Computed values

formula & space group & theory & result \\
\hline
AuLi$_{2}$P & C2/c & HSEsol & cell volume 281.9 Å³; number of formula units Z 4; volume per atom 17.62 Å³ \\
HfZrO4 & Pc & GGA-PBEsol & cell volume (12 atoms) 133.4 Å³ \\
MoO$_{2}$Br$_{2}$ & Cc & rev-vdW-DF2 & cell volume 450.4 Å³; number of atoms in the cell 20 \\
IrRu$_{3}$ & Imm2 & r²SCAN & cell volume (Z = 2) 109.8 Å³ \\
Al$_{2}$CuAg$_{3}$ & P3m1 & AM05 & cell volume (6 atoms) 93.41 Å³ \\
FeP$_{4}$ & C2/c & r²SCAN & cell volume (60 atoms) 868.8 Å³ \\
Y2ZnIn & Fm-3m & MACE-MPA-0 (machine-learned potential) & cell volume (Z = 4) 400.4 Å³ \\
Ga$_{15}$AuIr$_{24}$La$_{8}$ & Cmm2 & r²SCAN & cell volume 1704 Å³; number of formula units Z 2; volume per atom 17.75 Å³ \\
Pd3Te2 & Cmcm & GGA-PBEsol & cell volume 383.7 Å³; number of atoms in the cell 20 \\
LiMnSb & P4/nmm & r²SCAN+rVV10 & cell volume (Z = 2) 133.1 Å³ \\
SiC & P-6m2 & rSCAN & cell volume (Z = 1) 17.93 Å³; volume per atom 8.966 Å³ \\
TlK$_{2}$PO$_{4}$ & Imm2 & MACE-MPA-0 (machine-learned potential) & cell volume 291.3 Å³; number of formula units Z 2 \\
Ni$_{4}$PtCo$_{2}$ & Imm2 & PET-OMat-S (machine-learned potential) & cell volume 162.3 Å³; number of atoms in the cell 14 \\
SrPt$_{2}$SiGe & #107 & GGA-PBEsol & cell volume 188.6 Å³; number of atoms in the cell 10; volume per atom 18.86 Å³ \\
Ga4SnSb2Se & I-4 & r²SCAN+rVV10 & cell volume (Z = 2) 441.3 Å³ \\
Al$_{2}$Ga$_{2}$InAs$_{5}$ & Cm & r²SCAN & cell volume 476.9 Å³; number of atoms in the cell 20 \\
Zn$_{2}$Cd$_{3}$S$_{5}$ & Cm & GGA-PBE & cell volume 470.0 Å³; number of atoms in the cell 20 \\
Sc$_{2}$BCl & R-3m & r²SCAN+rVV10 & cell volume (hexagonal axes) 208.1 Å³; number of atoms in the cell 12; volume per atom 17.34 Å³ \\
Zn$_{4}$MgSrP$_{4}$ & P2/m & r²SCAN & cell volume (10 atoms) 189.7 Å³ \\
Ca$_{2}$SeH$_{2}$ & I4/mmm & GGA-PBEsol & cell volume (Z = 2) 162.5 Å³ \\
SrAl5Ga & P4mm & r²SCAN & cell volume (7 atoms) 150.5 Å³ \\
TaW7 & C2/m & EAM (force field) & cell volume (Z = 2) 257.1 Å³ \\
NiRhLaCa & Amm2 & GGA-PBEsol & cell volume (Z = 2) 174.0 Å³; volume per atom 21.75 Å³ \\
AlGa$_{4}$N$_{5}$ & I-4m2 & GGA-PBEsol & cell volume 223.6 Å³; number of formula units Z 2; volume per atom 11.18 Å³ \\